## Ca3SnTe4 in Pm-3m
r²SCAN+rVV10 results
total spin moment per formula unit: 0.00 μB

## SrCo2As2 in #139
GGA-PBE results
remark: other calculations of this phase find no net moment
total spin moment per formula unit: 0.91 μB

## Cs2CaScBr6 in #160
r²SCAN+rVV10 results
total spin moment per formula unit: 0.00 μB

## SrRu2O6 in #162
r²SCAN results
total spin moment per formula unit: 0.00 μB

## YAg3Te3 in R-3
r²SCAN+rVV10 results
total spin moment per formula unit: 0.00 μB

## MnCoSi in #62
rVV10 results
total spin moment per formula unit: 3.09 μB

## Laves phase Ti2Ni3Si
r²SCAN results
total spin moment per formula unit: 1.63 μB

## Pt3B2 in #167
r²SCAN results
total spin moment per formula unit: 0.00 μB

## TiBrI2 in #40
r²SCAN results
remark: another spin order may be lower
total spin moment per formula unit: 1.00 μB

## Ca2SnSe4 in #65
HSEsol results
total spin moment per formula unit: 0.00 μB

## Hf2ZrCrN4 in Pmmm
r²SCAN results
remark: another spin order may be lower
total spin moment per formula unit: 2.89 μB

## TiBrCl in #164
HSE06+D3 results
total spin moment per formula unit: 0.00 μB

## Mn3Fe2IrPt4 in P4/mmm
GGA-PBE results
total spin moment per formula unit: 0.00 μB

## KV4O10 in #63
BLYP results
remark: it relaxed far from the starting structure; in its own antiferromagnetic order
total spin moment per formula unit: 0.00 μB

## Mo2ReO6 in P42/mnm
r²SCAN results
total spin moment per formula unit: 0.00 μB

## CsSn2I6 in Fd-3m
r²SCAN+rVV10 results
total spin moment per formula unit: 0.00 μB

## K2NiP2 in #63
r²SCAN+rVV10 results
total spin moment per formula unit: 0.00 μB

## Y4CSe in #10
r²SCAN results
total spin moment per formula unit: 0.00 μB

## Na3Fe5O8 in #1
r²SCAN results
total spin moment per formula unit: 3.00 μB

## V2WCr in #123
r²SCAN results
total spin moment per formula unit: 0.00 μB

## La2Cr4SiGe3C2 in #107
r²SCAN results
remark: another spin order may be lower
total spin moment per formula unit: 7.22 μB

## alpha-MnB2O4
r²SCAN+U results
total spin moment per formula unit: 0.00 μB

## WRu2 in #71
r²SCAN results
total spin moment per formula unit: 0.00 μB

## TbSn3Bi5 in #160
r²SCAN+rVV10 results
remark: 4f moments left out
total spin moment per formula unit: 0.00 μB

## Sr3RhSn3 in C2/m
r²SCAN results
total spin moment per formula unit: 0.00 μB

## TiCu3 in Pmmn
GGA-PBE results
total spin moment per formula unit: 0.00 μB

## TiRuO4 in #65
GGA-PBE results
remark: other calculations of this phase find no net moment
total spin moment per formula unit: 1.35 μB

## BaCaSiSeS3 in Pnma
r²SCAN results
total spin moment per formula unit: 0.00 μB

## KNi2TeO6 in #4
GGA-PBE results
total spin moment per formula unit: 0.00 μB

## BeV2O6 in C2/c
r²SCAN+rVV10 results
total spin moment per formula unit: 0.00 μB

## MgNi2O3 in #12
optB88-vdW results
total spin moment per formula unit: 0.00 μB

## AgIn3As2Se2 in #115
r²SCAN+rVV10 results
total spin moment per formula unit: 0.00 μB